DFT results

formula; symmetry; functional; result
Sr2Pt2Zn; Immm, orthorhombic; r²SCAN; "average Sr Bader charge 1.33 e; average Pt Bader charge -1.35 e; average Zn Bader charge 0.05 e"
Ba2Ge2Te5; Pna2_1, orthorhombic; r²SCAN+rVV10 shifted to the HSE06 gap; "real part of the refractive index for E ∥ a at 589 nm 3.90; RI at 589 nm (along b) 3.66; refractive index nc at 589 nm 3.48"
Nb5Pt; Cmmm, orthorhombic; r²SCAN; "mean Nb Bader volume 16.4 Å3; mean Pt Bader volume 22.9 Å3"
C15H17AuBrN5; P-1, triclinic; r²SCAN+rVV10; "mean Au Bader volume 32.1 Å3; mean C Bader volume 9.9 Å3; mean N Bader volume 12.2 Å3; mean H Bader volume 6.4 Å3; mean Br Bader volume 43.6 Å3"